Compound & Space group & Functional & Remark & Result \\
\hline
Sc3AgN & Pm-3m & DFT (r2SCAN) & - & net moment 1.17 μB/formula unit \\
SrIr2In2 & I4/mmm & DFT (r2SCAN) & - & total magnetic moment 0.00 μB/formula unit \\
RbLuTiO4 & P2_1/m & DFT-PBE & - & magnetic moment 0.00 μB per formula unit \\
PuGe3 & Pm-3m & mBEEF & not the ground state & total magnetic moment 0.00 μB per formula unit \\
Ti5CrN6 & C2/m & vdW-DF2 & not the ground state & total magnetic moment 2.07 μB per formula unit \\
Mn(IO3)2 & P21 & DFT (r2SCAN) & - & net magnetisation per formula unit 0.00 μ_B \\
Ni4RhH4 & I4/m & DFT (r2SCAN) & the magnetic order is undecided & total magnetic moment per formula unit 1.58 μB \\
NaGe2N3 & Imm2 & DFT (r2SCAN) & - & net magnetisation per formula unit 0.00 μ_B \\
CoMnO4 & C2/c & r²SCAN+U & - & total magnetic moment 0.00 μB per formula unit \\
ScMoB3 & Cmcm & DFT (r2SCAN) & - & net magnetic moment 0.00 μB per formula unit \\
TaIrTiAl & F-43m & vdW-DF-C09 & not the ground state & total magnetic moment 2.02 μB/formula unit \\
Cr3Co3C & Fd-3m & DFT (r2SCAN) & the magnetic order is undecided & magnetic moment 4.91 μB/formula unit \\
TlPaF6 & P2/m & DFT (r2SCAN) & - & net magnetic moment 0.00 μB per formula unit \\
RbLiSi10O21 & P2/c & r²SCAN+rVV10 & - & total magnetic moment 0.00 μB/formula unit \\
Cs3BiO3 & P2_13 & DFT (r2SCAN) & - & total spin moment per formula unit 0.00 μB \\
Ac2TiO5 & Pnma & DFT (r2SCAN) & - & total spin moment 0.00 μB/formula unit \\